Compound & Symmetry & System & Functional & Remark & Result \\
\hline
LaScZn2In2 & P3m1 & - & r²SCAN & - & absolute value of the nuclear quadrupole coupling constant of scandium 9.34 MHz; highest-frequency Sc NQR line 2.00 MHz \\
Pb3Sn2Se2Te3 & R3m & - & optB88-vdW & doubtful: it includes the strain energy of another functional's geometry & ΔH_f -0.4 eV/atom \\
hexagonal CaEu₂Ag₃Pb₃ intermetallic & P6̄m2, No. 187 & - & r²SCAN & - & ρλ figure of merit along the worst transport axis 61.4 ×10⁻¹⁶ Ω m² \\
tetragonal CrMn₄Co₃ intermetallic & P4/mmm, No. 123 & - & r²SCAN & - & minimum manganese–cobalt bond distance d_min 2.46 Å; minimum chromium–manganese bond distance d_min 2.57 Å \\
rhombohedral manganese cobalt gallium germanide (Mn₂Co₄GaGe) & R3̄m, No. 166 & - & r²SCAN & - & number of electrons in occupied 4p states per Ga atom 2.7; mean energy of the filled gallium 4p states measured from the Fermi level -3.79 eV; number of electrons in occupied 4s states per Ge atom 1.4; mean energy of the filled germanium 4s states measured from the Fermi level -9.93 eV; number of electrons in occupied 4p states per Ge atom 3.2; mean energy of the filled germanium 4p states measured from the Fermi level -4.51 eV \\
rhombohedral yttrium titanium tin oxide (Y₄Ti₃SnO₁₄) & R3̄m, No. 166 & - & r²SCAN & - & crystal density 5.31 g/cm^3; energy above the convex hull of competing phases 10 meV/atom; cohesive energy of the solid 6.79 eV/atom \\
rhombohedral ordered CdSe₀.₂S₀.₈ & R3m, No. 160 & self-trapped hole (STH) & r2SCAN+rVV10 & no self-trapped carrier was found & E_ST 0.00 eV \\
monoclinic praseodymium thulium sulfide (PrTmS₃) & P2₁/m, No. 11 & - & r²SCAN & - & mean atomic volume 23 Å3/atom \\
Sb(0001) on IrO2(100) (rutile structure) & - & - & r2SCAN+rVV10 & - & metal–substrate distance 1.08 Å \\
tetragonal zirconium cobalt germanide (Zr₄Co₄Ge₇) & I4/mmm, No. 139 & (110) slab, a half layer of Ge termination above Ge and, on the other side, a half layer of Ge termination above 2 Ge and Zr & r²SCAN & - & γ_avg 1.72 J m-2; half the trace of the mean surface stress tensor (tensile positive) 1.6 N/m \\
trigonal NbMo₃S₇Se & P3m1, No. 156 & - & rVV10 & - & DOS within ~0.4 eV of E_F 0.219 states/eV per atom \\
SrCaLaBiO6 & P-4n2 & - & r²SCAN & - & EFG V_zz (Bi) -4.98 ×10²¹ V/m²; bismuth electric field gradient (EFG) asymmetry parameter 0.00; absolute value of the nuclear quadrupole coupling constant of bismuth 50.8 MHz; highest-frequency Bi NQR line 8.46 MHz \\
tetragonal Ti₂MoTc₃ intermetallic & P4/mmm, No. 123 & - & r²SCAN & - & absolute value of the nuclear quadrupole coupling constant of molybdenum 0.359 MHz; highest-frequency Mo NQR line 0.108 MHz \\
tetragonal magnesium nickel silicide (MgNi₄Si₂) & I4/mcm, No. 140 & - & r²SCAN & - & EFG V_zz (Mg) 2.87 ×10²¹ V/m²; magnesium electric field gradient (EFG) asymmetry parameter 0.00; absolute value of the nuclear quadrupole coupling constant of magnesium 13.8 MHz; highest-frequency Mg NQR line 4.15 MHz; EFG V_zz (Ni) -4.28 ×10²¹ V/m²; nickel electric field gradient (EFG) asymmetry parameter 0.44 \\
triclinic CaZrGeO₅ & P1̄, No. 2 & - & r2SCAN with independent particles and HSE06's gap & - & V-number 44.0; variation of the optical absorption onset with polarisation 0.62 eV; electronic contribution to the relative permittivity at the independent-particle level 3.43; photovoltaic efficiency limit for an absorber thickness of 500 nm 0.0 %; abs. coeff. (589 nm) 0.00 per μm \\
monoclinic BaSnGeO₅ & C2/c, No. 15 & - & r²SCAN & - & mean atomic volume 14 Å3/atom \\
In₂Si₂O₇(110)/CaO₂(001) & - & - & r2SCAN+rVV10 & - & work per unit area to separate the interface into two free surfaces 0.96 J m-2; minimum distance across the interface d_min 2.11 Å; dipole-induced potential shift at the interface 0.88 eV \\
orthorhombic MgB₂C₂ & Cmce, No. 64 & Al_Mg defect, Wyckoff 8d, x = 0.15, y = 0, z = 0 & r2SCAN with HSE06 band edges & - & (+/0) level relative to the valence band maximum 1.84 eV; (+/0) level's depth below the conduction band minimum 0.05 eV \\
monoclinic tin iridium telluride (SnIrTe) & P2₁, No. 4 & - & r²SCAN & - & hole mass along an axis tilted 2° from [101̄] 0.26 m₀; hole mass along the b-axis 0.45 m₀; hole mass along an axis tilted 3° from [101] 1.2 m₀ \\
ZrSiO4 & I41/amd & Al on Si's site, in the growth that favours it most & r2SCAN with HSE06 band edges & further charges may be stable & ΔE_f(q = +1) with the Fermi energy at the VBM 3.00 eV; ΔE_f(q = 0) with the Fermi energy at the VBM 2.27 eV; ΔE_f(q = -1) with the Fermi energy at the VBM 3.30 eV \\
triclinic barium iron tin fluoride (BaFeSn₂F₈) & P1̄, No. 2 & - & r2SCAN+U & - & absolute local spin moment on Fe including SOC 3.41 μ_B; net spin moment μ_S from a spin-orbit calculation 4.00 μB per formula unit \\
CB4Cl6O & R3m & - & r2SCAN+D3(BJ) & doubtful: the result may have an error that comes from the set-up or the analysis & directionally averaged hole effective mass (harmonic mean) 6.166 m₀ \\
tetragonal strontium lanthanum selenide (SrLa₂Se₄) & I4̄2d, No. 122 & - & r2SCAN+rVV10 and r2SCAN & - & k²_max (thickness-shear mode) 1.7 %; highest e_31,f under substrate clamping 0.36 C/m2; largest energy harvesting figure of merit e_31,f²/ε 0.77 GPa \\
rhombohedral Sb₂Se₃ & R3̄c, No. 167 & - & HSE06 + SOC & - & thermopower S (undoped, T = 300 K) -37 μV K⁻¹; thermopower S (undoped, T = 600 K) -22 μV K⁻¹; thermopower S (undoped, T = 900 K) -13 μV K⁻¹ \\